Calculations on intermetallic NbW6Mo (No. 123) with r²SCAN yield a mean interband ε2 from 800 to 2500 nm of 27.
Calculations on intermetallic ScZrAl2 (No. 123) with r²SCAN yield a mean interband ε2 from 800 to 2500 nm of 27.
With r²SCAN, we obtain for Ti4RhC2Se (No. 187) a mean interband ε2 from 800 to 2500 nm of 39.
Calculations on the strontium nickel phosphide SrNi9P5 (No. 194) with r²SCAN yield a mean interband ε2 from 800 to 2500 nm of 26.
With r²SCAN, we obtain for the palladium indium selenide Pd3In2Se2 (No. 166) a mean interband ε2 from 800 to 2500 nm of 28.
With r²SCAN, we obtain for intermetallic ZrPd7Al2 (No. 139) a mean interband ε2 from 800 to 2500 nm of 26.
With r²SCAN, we obtain for the yttrium nickel platinum arsenide Y2Ni3PtAs4 (No. 115) a mean interband ε2 from 800 to 2500 nm of 34.
Calculations on Ti2Al (P63/mmc) with r²SCAN yield a mean interband ε2 from 800 to 2500 nm of 25.